the AlP<sub>0.625</sub>Sb<sub>0.375</sub>–In<sub>0.625</sub>Ga<sub>0.375</sub>P heterointerface on GaAs(001) was studied in HSE06 with spin–orbit coupling, where its ΔE<sub>c</sub> (second layer relative to the first layer) equals 0.016 eV, its ΔE<sub>v</sub> (first layer relative to the second layer) equals 0.432 eV, its calculated band gap E<sub>g</sub> of the first layer equals 1.298 eV and its calculated band gap E<sub>g</sub> of the second layer equals 1.745 eV.